Computed values

When SrPd4Ag [F-43m, cubic] is calculated with BLYP, the N(E) within ~0.2 eV of EF is 0.730 states/eV per atom.